Computed values

* orthorhombic Mn4Y2Ba2O11 in #65: PBE+U (remark: other calculations of this phase find no net moment) net magnetic moment 16.00 μB per formula unit
* RuSb in Pnma: DFT-PBEsol total magnetic moment per formula unit 0.00 μB